r2SCAN meta-GGA predicts that Li3GaSiO5 [Pna21] has a vibrational entropy S_vib at T = 50 K of 5 J/(mol K), a vibrational entropy S_vib at T = 100 K of 24 J/(mol K), a vibrational entropy S_vib at T = 200 K of 83 J/(mol K), a vibrational entropy S_vib at T = 298 K of 141 J/(mol K), a vibrational entropy S_vib at T = 600 K of 280 J/(mol K) and a vibrational entropy S_vib at T = 1000 K of 398 J/(mol K). r2SCAN+U gives chrysoberyl-type beryllium chromite (BeCr2O4) a vibrational entropy S_vib at T = 50 K of 1.4 J/(mol K), a vibrational entropy S_vib at T = 100 K of 9.1 J/(mol K), a vibrational entropy S_vib at T = 200 K of 42.0 J/(mol K), a vibrational entropy S_vib at T = 298 K of 79.8 J/(mol K), a vibrational entropy S_vib at T = 600 K of 175.0 J/(mol K) and a vibrational entropy S_vib at T = 1000 K of 257.6 J/(mol K). r2SCAN meta-GGA predicts that Ruddlesden-Popper dibarium stannate (Ba2SnO4) has a vibrational entropy S_vib at T = 50 K of 16.8 J/(mol K), a vibrational entropy S_vib at T = 100 K of 56.7 J/(mol K), a vibrational entropy S_vib at T = 200 K of 130.2 J/(mol K), a vibrational entropy S_vib at T = 298 K of 185.5 J/(mol K), a vibrational entropy S_vib at T = 600 K of 296.8 J/(mol K) and a vibrational entropy S_vib at T = 1000 K of 383.6 J/(mol K). r2SCAN meta-GGA gives Ni3C [R-3c] a vibrational entropy S_vib at T = 50 K of 5.6 J/(mol K), a vibrational entropy S_vib at T = 100 K of 25.6 J/(mol K), a vibrational entropy S_vib at T = 200 K of 64.8 J/(mol K), a vibrational entropy S_vib at T = 298 K of 94.8 J/(mol K), a vibrational entropy S_vib at T = 600 K of 156.8 J/(mol K) and a vibrational entropy S_vib at T = 1000 K of 206.0 J/(mol K). As measured, Ni3C (hexagonal, R-3c) has a standard entropy of 106 J/(mol K) (298 K). r2SCAN meta-GGA predicts that dipalladium silicide (Pd2Si) [Pnma] has a vibrational entropy S_vib at T = 50 K of 9.9 J/(mol K), a vibrational entropy S_vib at T = 100 K of 31.8 J/(mol K), a vibrational entropy S_vib at T = 200 K of 69.3 J/(mol K), a vibrational entropy S_vib at T = 298 K of 95.7 J/(mol K), a vibrational entropy S_vib at T = 600 K of 145.5 J/(mol K) and a vibrational entropy S_vib at T = 1000 K of 183.3 J/(mol K). r2SCAN meta-GGA predicts that BaMg2S3 (barium magnesium sulfide) [Immm] has a vibrational entropy S_vib at T = 50 K of 18.0 J/(mol K), a vibrational entropy S_vib at T = 100 K of 57.6 J/(mol K), a vibrational entropy S_vib at T = 200 K of 129.6 J/(mol K), a vibrational entropy S_vib at T = 298 K of 181.8 J/(mol K), a vibrational entropy S_vib at T = 600 K of 281.4 J/(mol K) and a vibrational entropy S_vib at T = 1000 K of 357.0 J/(mol K). r2SCAN meta-GGA gives intermetallic SrAg5 [P6/mmm] a vibrational entropy S_vib at T = 50 K of 51.0 J/(mol K), a vibrational entropy S_vib at T = 100 K of 124.8 J/(mol K), a vibrational entropy S_vib at T = 200 K of 218.4 J/(mol K), a vibrational entropy S_vib at T = 298 K of 276.6 J/(mol K), a vibrational entropy S_vib at T = 600 K of 379.8 J/(mol K) and a vibrational entropy S_vib at T = 1000 K of 456.0 J/(mol K). r2SCAN+rVV10 predicts that CsAgNpS3 (cesium silver neptunium sulfide) [Cmcm] has a vibrational entropy S_vib at T = 50 K of 37.2 J/(mol K), a vibrational entropy S_vib at T = 100 K of 90.6 J/(mol K), a vibrational entropy S_vib at T = 200 K of 171.0 J/(mol K), a vibrational entropy S_vib at T = 298 K of 225.6 J/(mol K), a vibrational entropy S_vib at T = 600 K of 327.0 J/(mol K) and a vibrational entropy S_vib at T = 1000 K of 402.6 J/(mol K). r2SCAN meta-GGA gives Na2Ca3Si3O10 [C2/c] a vibrational entropy S_vib at T = 50 K of 14 J/(mol K), a vibrational entropy S_vib at T = 100 K of 68 J/(mol K), a vibrational entropy S_vib at T = 200 K of 202 J/(mol K), a vibrational entropy S_vib at T = 298 K of 315 J/(mol K), a vibrational entropy S_vib at T = 600 K of 571 J/(mol K) and a vibrational entropy S_vib at T = 1000 K of 783 J/(mol K). r2SCAN+rVV10 gives CsAuS [Cmcm] a vibrational entropy S_vib at T = 50 K of 37.2 J/(mol K), a vibrational entropy S_vib at T = 100 K of 71.4 J/(mol K), a vibrational entropy S_vib at T = 200 K of 114.6 J/(mol K), a vibrational entropy S_vib at T = 298 K of 142.2 J/(mol K), a vibrational entropy S_vib at T = 600 K of 193.2 J/(mol K) and a vibrational entropy S_vib at T = 1000 K of 231.0 J/(mol K). r2SCAN meta-GGA gives HgCd5O6 [C2/m] a vibrational entropy S_vib at T = 50 K of 36 J/(mol K), a vibrational entropy S_vib at T = 100 K of 115 J/(mol K), a vibrational entropy S_vib at T = 200 K of 254 J/(mol K), a vibrational entropy S_vib at T = 298 K of 356 J/(mol K), a vibrational entropy S_vib at T = 600 K of 553 J/(mol K) and a vibrational entropy S_vib at T = 1000 K of 703 J/(mol K). r2SCAN meta-GGA gives lead orthostannate (Pb2SnO4) [P42/mbc] a vibrational entropy S_vib at T = 50 K of 29.4 J/(mol K), a vibrational entropy S_vib at T = 100 K of 70.7 J/(mol K), a vibrational entropy S_vib at T = 200 K of 138.6 J/(mol K), a vibrational entropy S_vib at T = 298 K of 191.8 J/(mol K), a vibrational entropy S_vib at T = 600 K of 301.0 J/(mol K) and a vibrational entropy S_vib at T = 1000 K of 387.1 J/(mol K). r2SCAN+rVV10 predicts that Ba2CaAl2P4 (barium calcium aluminum phosphide) [C2/m] has a vibrational entropy S_vib at T = 50 K of 27.9 J/(mol K), a vibrational entropy S_vib at T = 100 K of 85.5 J/(mol K), a vibrational entropy S_vib at T = 200 K of 190.8 J/(mol K), a vibrational entropy S_vib at T = 298 K of 268.2 J/(mol K), a vibrational entropy S_vib at T = 600 K of 416.7 J/(mol K) and a vibrational entropy S_vib at T = 1000 K of 529.2 J/(mol K). r2SCAN meta-GGA predicts that ScHf4N5 [I4/m] has a vibrational entropy S_vib at T = 50 K of 13 J/(mol K), a vibrational entropy S_vib at T = 100 K of 54 J/(mol K), a vibrational entropy S_vib at T = 200 K of 137 J/(mol K), a vibrational entropy S_vib at T = 298 K of 208 J/(mol K), a vibrational entropy S_vib at T = 600 K of 360 J/(mol K) and a vibrational entropy S_vib at T = 1000 K of 483 J/(mol K). r2SCAN meta-GGA predicts that CaRhF6 (calcium rhodium fluoride) [P312] has a vibrational entropy S_vib at T = 50 K of 24.8 J/(mol K), a vibrational entropy S_vib at T = 100 K of 67.2 J/(mol K), a vibrational entropy S_vib at T = 200 K of 146.4 J/(mol K), a vibrational entropy S_vib at T = 298 K of 208.8 J/(mol K), a vibrational entropy S_vib at T = 600 K of 335.2 J/(mol K) and a vibrational entropy S_vib at T = 1000 K of 434.4 J/(mol K). r2SCAN+rVV10 gives β-hafnium nitride iodide (HfNI) a vibrational entropy S_vib at T = 50 K of 9.6 J/(mol K), a vibrational entropy S_vib at T = 100 K of 30.6 J/(mol K), a vibrational entropy S_vib at T = 200 K of 63.3 J/(mol K), a vibrational entropy S_vib at T = 298 K of 86.7 J/(mol K), a vibrational entropy S_vib at T = 600 K of 134.1 J/(mol K) and a vibrational entropy S_vib at T = 1000 K of 171.0 J/(mol K). r2SCAN meta-GGA predicts that Y2Sn5 [Pmmn] has a vibrational entropy S_vib at T = 50 K of 44.8 J/(mol K), a vibrational entropy S_vib at T = 100 K of 124.6 J/(mol K), a vibrational entropy S_vib at T = 200 K of 231.7 J/(mol K), a vibrational entropy S_vib at T = 298 K of 298.9 J/(mol K), a vibrational entropy S_vib at T = 600 K of 419.3 J/(mol K) and a vibrational entropy S_vib at T = 1000 K of 508.2 J/(mol K). r2SCAN meta-GGA predicts that shandite-type Ni3Sn2S2 [R-3m] has a vibrational entropy S_vib at T = 50 K of 29.4 J/(mol K), a vibrational entropy S_vib at T = 100 K of 87.5 J/(mol K), a vibrational entropy S_vib at T = 200 K of 177.8 J/(mol K), a vibrational entropy S_vib at T = 298 K of 240.1 J/(mol K), a vibrational entropy S_vib at T = 600 K of 357.0 J/(mol K) and a vibrational entropy S_vib at T = 1000 K of 444.5 J/(mol K). r2SCAN+rVV10 predicts that K2Sc2SnS6 (potassium scandium tin sulfide) [C2/m] has a vibrational entropy S_vib at T = 50 K of 29 J/(mol K), a vibrational entropy S_vib at T = 100 K of 99 J/(mol K), a vibrational entropy S_vib at T = 200 K of 232 J/(mol K), a vibrational entropy S_vib at T = 298 K of 328 J/(mol K), a vibrational entropy S_vib at T = 600 K of 512 J/(mol K) and a vibrational entropy S_vib at T = 1000 K of 649 J/(mol K). r2SCAN meta-GGA predicts that intermetallic FeCo [Fd-3m] has a vibrational entropy S_vib at T = 50 K of 1.6 J/(mol K), a vibrational entropy S_vib at T = 100 K of 10.6 J/(mol K), a vibrational entropy S_vib at T = 200 K of 32.8 J/(mol K), a vibrational entropy S_vib at T = 298 K of 49.8 J/(mol K), a vibrational entropy S_vib at T = 600 K of 82.8 J/(mol K) and a vibrational entropy S_vib at T = 1000 K of 108.0 J/(mol K). r2SCAN meta-GGA gives GdMoO4Br [P-1] a vibrational entropy S_vib at T = 50 K of 24.5 J/(mol K), a vibrational entropy S_vib at T = 100 K of 67.2 J/(mol K), a vibrational entropy S_vib at T = 200 K of 137.9 J/(mol K), a vibrational entropy S_vib at T = 298 K of 190.4 J/(mol K), a vibrational entropy S_vib at T = 600 K of 296.1 J/(mol K) and a vibrational entropy S_vib at T = 1000 K of 380.8 J/(mol K). r2SCAN meta-GGA gives La2(SO4)3 [R-3c] a vibrational entropy S_vib at T = 50 K of 68 J/(mol K), a vibrational entropy S_vib at T = 100 K of 156 J/(mol K), a vibrational entropy S_vib at T = 200 K of 289 J/(mol K), a vibrational entropy S_vib at T = 298 K of 391 J/(mol K), a vibrational entropy S_vib at T = 600 K of 617 J/(mol K) and a vibrational entropy S_vib at T = 1000 K of 813 J/(mol K). Measurements on La2(SO4)3 (C2/c) find a standard entropy of 319 J/(mol K). r2SCAN meta-GGA predicts that Ba6CeO8 [Fm-3m] has a vibrational entropy S_vib at T = 50 K of 64 J/(mol K), a vibrational entropy S_vib at T = 100 K of 177 J/(mol K), a vibrational entropy S_vib at T = 200 K of 363 J/(mol K), a vibrational entropy S_vib at T = 298 K of 494 J/(mol K), a vibrational entropy S_vib at T = 600 K of 742 J/(mol K) and a vibrational entropy S_vib at T = 1000 K of 932 J/(mol K). r2SCAN meta-GGA gives MgIrTaO6 (magnesium iridium tantalum oxide) [P42nm] a vibrational entropy S_vib at T = 50 K of 9.0 J/(mol K), a vibrational entropy S_vib at T = 100 K of 36.0 J/(mol K), a vibrational entropy S_vib at T = 200 K of 99.9 J/(mol K), a vibrational entropy S_vib at T = 298 K of 158.4 J/(mol K), a vibrational entropy S_vib at T = 600 K of 290.7 J/(mol K) and a vibrational entropy S_vib at T = 1000 K of 399.6 J/(mol K). r2SCAN meta-GGA gives intermetallic LaAu [Pnma] a vibrational entropy S_vib at T = 50 K of 22.4 J/(mol K), a vibrational entropy S_vib at T = 100 K of 50.0 J/(mol K), a vibrational entropy S_vib at T = 200 K of 82.4 J/(mol K), a vibrational entropy S_vib at T = 298 K of 102.0 J/(mol K), a vibrational entropy S_vib at T = 600 K of 136.6 J/(mol K) and a vibrational entropy S_vib at T = 1000 K of 162.0 J/(mol K). r2SCAN meta-GGA gives AgGeSbO5 [C2/c] a vibrational entropy S_vib at T = 50 K of 17.6 J/(mol K), a vibrational entropy S_vib at T = 100 K of 51.2 J/(mol K), a vibrational entropy S_vib at T = 200 K of 117.6 J/(mol K), a vibrational entropy S_vib at T = 298 K of 172.0 J/(mol K), a vibrational entropy S_vib at T = 600 K of 290.4 J/(mol K) and a vibrational entropy S_vib at T = 1000 K of 386.4 J/(mol K). r2SCAN+rVV10 gives Sc2SnTe4 (scandium tin telluride) [C2/m] a vibrational entropy S_vib at T = 50 K of 53.2 J/(mol K), a vibrational entropy S_vib at T = 100 K of 130.9 J/(mol K), a vibrational entropy S_vib at T = 200 K of 236.6 J/(mol K), a vibrational entropy S_vib at T = 298 K of 303.1 J/(mol K), a vibrational entropy S_vib at T = 600 K of 422.8 J/(mol K) and a vibrational entropy S_vib at T = 1000 K of 511.7 J/(mol K). r2SCAN meta-GGA predicts that Y2Fe2Si2C [C2/m] has a vibrational entropy S_vib at T = 50 K of 7.7 J/(mol K), a vibrational entropy S_vib at T = 100 K of 39.2 J/(mol K), a vibrational entropy S_vib at T = 200 K of 109.2 J/(mol K), a vibrational entropy S_vib at T = 298 K of 163.8 J/(mol K), a vibrational entropy S_vib at T = 600 K of 275.1 J/(mol K) and a vibrational entropy S_vib at T = 1000 K of 361.2 J/(mol K). r2SCAN meta-GGA predicts that intermetallic MgCu4In [F-43m] has a vibrational entropy S_vib at T = 50 K of 21.0 J/(mol K), a vibrational entropy S_vib at T = 100 K of 71.4 J/(mol K), a vibrational entropy S_vib at T = 200 K of 153.6 J/(mol K), a vibrational entropy S_vib at T = 298 K of 208.8 J/(mol K), a vibrational entropy S_vib at T = 600 K of 310.2 J/(mol K) and a vibrational entropy S_vib at T = 1000 K of 385.8 J/(mol K). r2SCAN+U predicts that BaYCo2O5 [P1] has a vibrational entropy S_vib at T = 50 K of 15.3 J/(mol K), a vibrational entropy S_vib at T = 100 K of 55.8 J/(mol K), a vibrational entropy S_vib at T = 200 K of 141.3 J/(mol K), a vibrational entropy S_vib at T = 298 K of 210.6 J/(mol K), a vibrational entropy S_vib at T = 600 K of 351.9 J/(mol K) and a vibrational entropy S_vib at T = 1000 K of 462.6 J/(mol K). r2SCAN+U gives YFeO4 [I41/amd] a vibrational entropy S_vib at T = 50 K of 7.2 J/(mol K), a vibrational entropy S_vib at T = 100 K of 31.2 J/(mol K), a vibrational entropy S_vib at T = 200 K of 82.8 J/(mol K), a vibrational entropy S_vib at T = 298 K of 124.2 J/(mol K), a vibrational entropy S_vib at T = 600 K of 214.2 J/(mol K) and a vibrational entropy S_vib at T = 1000 K of 286.8 J/(mol K). r2SCAN+U gives Rb2NiO2 [I4/mmm] a vibrational entropy S_vib at T = 50 K of 29.5 J/(mol K), a vibrational entropy S_vib at T = 100 K of 76.0 J/(mol K), a vibrational entropy S_vib at T = 200 K of 140.5 J/(mol K), a vibrational entropy S_vib at T = 298 K of 183.0 J/(mol K), a vibrational entropy S_vib at T = 600 K of 264.0 J/(mol K) and a vibrational entropy S_vib at T = 1000 K of 326.0 J/(mol K).